{"compound": "Ni2Si3Zr3", "space_group": "#189", "method": "r2SCAN meta-GGA", "volume of the unit cell [Å³]": 130.7, "number of atoms in the cell": 8}
{"compound": "Rb3CuCd2Cl9", "space_group": "P-3m1", "method": "r²SCAN+rVV10", "volume of the unit cell [Å³]": 388.1, "number of atoms in the cell": 15}
{"compound": "Ag4BaLa", "space_group": "#216", "method": "GGA-PBEsol", "volume of the unit cell [Å³]": 559.5, "number of formula units Z": 4, "volume per atom [Å³]": 23.31}
{"compound": "CrN4Ti3", "space_group": "#221", "method": "MACE-MPA-0 (machine-learned potential)", "volume of the unit cell (8 atoms) [Å³]": 73.65}
{"compound": "Ni9Ti2Zr", "space_group": "#166", "method": "r2SCAN meta-GGA", "volume of the unit cell (hexagonal axes, Z = 3) [Å³]": 427.3}
{"compound": "alpha-CO", "method": "r²SCAN+D3(BJ)", "remark": "doubtful: two programs disagree under rVV10", "volume of the unit cell [Å³]": 166.4, "number of formula units Z": 4}
{"compound": "B2 NiAl", "space_group": "Pm-3m", "method": "GGA-PBEsol", "volume of the unit cell (Z = 1) [Å³]": 23.44}
{"compound": "PtV7", "space_group": "#229", "method": "r2SCAN meta-GGA", "volume of the unit cell [Å³]": 213.4, "number of formula units Z": 2}
{"compound": "AuMg4", "space_group": "#139", "method": "optB88-vdW", "volume of the unit cell [Å³]": 206.7, "number of atoms in the cell": 10}
{"compound": "dolomite-type BaTi(BO3)2", "space_group": "R-3", "method": "r2SCAN meta-GGA", "volume of the unit cell (hexagonal axes) [Å³]": 361.2, "number of atoms in the cell": 30, "volume per atom [Å³]": 12.04}
{"compound": "MgMn4O8", "space_group": "#216", "method": "MACE-MPA-0 (machine-learned potential)", "volume of the unit cell (Z = 4) [Å³]": 607.4}
{"compound": "BiGa2Sb", "space_group": "#115", "method": "DFT-LDA", "volume of the unit cell (Z = 1) [Å³]": 116.2}
{"compound": "As3Sn", "space_group": "#166", "method": "r²SCAN+rVV10", "volume of the unit cell (hexagonal axes) [Å³]": 571.7, "number of atoms in the cell": 24}
{"compound": "MnPd3", "space_group": "#194", "method": "GGA-PBE", "volume of the unit cell [Å³]": 121.0, "number of atoms in the cell": 8}
{"compound": "ClLaTe", "space_group": "#129", "method": "HSE06 hybrid DFT", "volume of the unit cell [Å³]": 170.9, "number of formula units Z": 2}
{"compound": "AgScSe2", "space_group": "#160", "method": "optB88-vdW", "volume of the unit cell (hexagonal axes, 12 atoms) [Å³]": 290.7, "volume per atom [Å³]": 24.22}